First-principles data

Calculations on Y6Ge2SiS14 [P3] with DFT-r2SCAN yield a unit cell volume (Z = 1) of 487.8 Å³.
With DFT-PBEsol, we obtain for C15 TiCr2 a unit-cell volume (Z = 8) of 311.5 Å³ and a volume per atom of 12.98 Å³.
Calculations on intermetallic LaCdAl [C2/m] with DFT-r2SCAN yield a cell volume of 308.6 Å³ and a number of atoms in the cell of 12.
Calculations on TiCoPt [Pmmn] with DFT-r2SCAN yield a unit cell volume (12 atoms) of 174.6 Å³.
With DFT-PBEsol, we obtain for intermetallic WMnFeGa [F-43m] a unit cell volume (Z = 4) of 195.5 Å³.
With WC, we obtain for trigonal Te [P3221] a volume of the unit cell (3 atoms) of 95.55 Å³ and a volume per atom of 31.85 Å³.
Calculations on defect chalcopyrite ZnGa2S4 with rVV10 yield a volume of the conventional unit cell of 299.6 Å³, a number of atoms in the cell of 14 and a volume per atom of 21.40 Å³.
Calculations on In6Se5S [Cm] with PET-OMat-S+D3(BJ) (machine-learned potential) yield a unit-cell volume of 691.1 Å³ and a number of atoms in the cell of 24.
With DFT-PBEsol, we obtain for ordered Cr4In0.5Ga0.5 [P4/m] a conventional cell volume of 124.9 Å³ and a number of atoms in the cell of 10.
Calculations on iron aluminum silicide (Fe4Al3Si) [P4/mmm] with DFT-PBEsol yield a unit-cell volume of 89.04 Å³ and a number of atoms in the cell of 8.
With DFT-r2SCAN, we obtain for cesium sodium hafnium fluoride (CsNaHfF6) [F-43m] a unit cell volume of 670.7 Å³ and a number of atoms in the cell of 36.
With DFT-PBEsol, we obtain for intermetallic WMn3Zn4 [P4/mmm] a cell volume V (8 atoms) of 106.8 Å³.
With DFT-HSE06, we obtain for SrBeP4O12 [C2] a unit cell volume of 562.3 Å³ and a number of atoms in the cell of 36.
Calculations on HfPtSi [F-43m] with optB88-vdW yield a volume of the conventional unit cell of 227.3 Å³ and a number of atoms in the cell of 12.
Calculations on ZrMn6Ge6 [Immm] with DFT-r2SCAN yield a unit cell volume of 370.0 Å³ and a number of atoms in the cell of 26.
Calculations on ordered Ba0.5Sr0.5SeO4 [P-3m1] with DFT (LDA) yield a conventional cell volume of 212.9 Å³ and a number of atoms in the cell of 12.
With DFT-r2SCAN, we obtain for Lu2Zr2O7 [C2/m] a volume of the conventional unit cell (22 atoms) of 346.8 Å³.
With r2SCAN+rVV10, we obtain for AcAgS2 [P-421m] a cell volume V (8 atoms) of 213.9 Å³.
Calculations on intermetallic W4Nb3 [R-3m] with SCAN yield a unit-cell volume (hexagonal axes) of 346.0 Å³ and a number of formula units Z of 3.
With DFT-r2SCAN, we obtain for intermetallic CoPt [Cm] a unit cell volume of 159.8 Å³, a number of formula units Z of 6 and a volume per atom of 13.32 Å³.
With PET-OMAD-S (machine-learned potential), we obtain for A15 V3Au a unit cell volume (Z = 2) of 111.0 Å³.
Calculations on aluminum bismuth selenide (Al2BiSe) [R-3m] with MS-B86bl yield a volume of the unit cell (hexagonal axes, 12 atoms) of 275.0 Å³.
Calculations on intermetallic Zr4CoCu [Cmmm] with DFT-r2SCAN yield a unit cell volume of 223.7 Å³ and a number of atoms in the cell of 12.
Calculations on Ag2CdSnTe3Se [Cm] with DFT-HSE06 yield a conventional cell volume of 520.3 Å³, a number of formula units Z of 2 and a volume per atom of 32.52 Å³.
With DFT-r2SCAN, we obtain for sodium bismuth oxide (Na3Bi2O6) [P2/c] a unit cell volume of 640.6 Å³ and a number of formula units Z of 4.
Calculations on Li2Ti3Pd2CuIn3 [I-4m2] with HSEsol yield a unit cell volume of 351.1 Å³ and a number of atoms in the cell of 22.
With DFT-r2SCAN, we obtain for Na2LaBiSeS3 [Pm] a volume of the unit cell (8 atoms) of 203.9 Å³ and a volume per atom of 25.49 Å³.
With DFT-r2SCAN, we obtain for Fe4BeSi2B [I4/mcm] a volume of the unit cell (Z = 4) of 321.9 Å³ and a volume per atom of 10.06 Å³.
With r2SCAN+rVV10, we obtain for Ag2ScInS4 [I-4] a unit cell volume of 384.7 Å³ and a number of formula units Z of 2.
With r2SCAN+rVV10, we obtain for barium yttrium manganese sulfide (Ba3YMnS6) [R-3c] a volume of the unit cell (hexagonal axes) of 1682 Å³, a number of formula units Z of 6 and a volume per atom of 25.49 Å³.
With SevenNet-l3i5 (machine-learned potential), we obtain for gadolinium copper aluminum germanide (GdCuAl4Ge2) [R-3m] a volume of the unit cell (hexagonal axes, 24 atoms) of 462.7 Å³ and a volume per atom of 19.28 Å³.
With r2SCAN-L, we obtain for intermetallic RuFeCoGa [F-43m] a volume of the conventional unit cell of 201.2 Å³, a number of atoms in the cell of 16 and a volume per atom of 12.57 Å³.